Simulation summary

BEEF-vdW, on RPBE's structures predicts that the (100) cubic BN3Zr4 surface [Pm-3m] has an E_ads of CO (BEEF-vdW) of -1.34 eV.